DFT results

- orthorhombic RbGe2N3 in Cmc2_1, no. 36: r2SCAN shifted to the HSE06 gap refractive index at 589 nm for light polarized along a 2.31, refractive index n along [010] at λ = 589 nm 2.20, refractive index at 589 nm for light polarized along c 2.21